Formula & Space group & Functional & Result \\
\hline
CdInAsS & R3m & HSE06 & calculated minimum vertical gap between the valence and conduction bands 0.86 eV; volumetric mass density 5.12 g/cm³; formation energy with respect to competing phases 21 meV atom⁻¹ \\
TlFe(PO4)2 & C2/m & HSE06 & calculated minimum vertical gap between the valence and conduction bands 3.44 eV; calculated energy gap including spin-orbit interaction 3.32 eV \\
Sc₆ReO₁₂ & R3̄ & HSE06 & calculated minimum vertical gap between the valence and conduction bands 1.78 eV \\
Ni₃OF₅ & P1 & HSE06 & calculated minimum vertical gap between the valence and conduction bands 2.89 eV \\
Ca₂CdF₆ & P6̄2m & r2SCAN+rVV10 & calculated minimum vertical gap between the valence and conduction bands 6.49 eV \\
LiAl(PO₄)(OH) & P1̄ & HSE06 & calculated minimum vertical gap between the valence and conduction bands 7.97 eV \\
Rb6Br5F & C2/m & HSE06 & calculated minimum vertical gap between the valence and conduction bands 5.46 eV; calculated energy gap including spin-orbit interaction 5.30 eV; calculated spin-orbit-corrected direct band-gap energy 5.30 eV \\
MgInVO₄ & P4₁ & HSE06 & calculated minimum vertical gap between the valence and conduction bands 3.07 eV \\
Na₃YbCl₆ & R3 & HSE06 & calculated minimum vertical gap between the valence and conduction bands 3.70 eV \\
Cs₂NpO₂F₄ & C2/m & HSE06 & calculated minimum vertical gap between the valence and conduction bands 4.23 eV \\
La₂ONCl & C2/m & HSE06 & calculated minimum vertical gap between the valence and conduction bands 3.45 eV; calculated energy gap including spin-orbit interaction 3.20 eV \\
ScOF & P41212 & HSE06 & calculated minimum vertical gap between the valence and conduction bands 6.14 eV; calculated energy gap including spin-orbit interaction 6.14 eV \\
SrZnI₄ & Pnma & HSE06 & calculated minimum vertical gap between the valence and conduction bands 4.01 eV; calculated energy gap including spin-orbit interaction 3.74 eV \\
Ca₅PdO₆ & C2/m & r²SCAN & calculated minimum vertical gap between the valence and conduction bands 1.71 eV \\
BiAlTeO₆ & P3̄1c & HSE06 & calculated minimum vertical gap between the valence and conduction bands 4.00 eV; calculated energy gap including spin-orbit interaction 3.28 eV; calculated spin-orbit-corrected direct band-gap energy 3.50 eV \\
Na₅At₄Cl & I4/mmm & HSE06 & calculated minimum vertical gap between the valence and conduction bands 3.55 eV; calculated energy gap including spin-orbit interaction 2.57 eV; calculated spin-orbit-corrected direct band-gap energy 2.57 eV \\